Calculated properties

Pt2Ta2TiHfS12 (space group No. 1)
functional: r2SCAN+D3(BJ)
Ti–neighbour distance averaged over the 6 closest atoms: 2.459 Å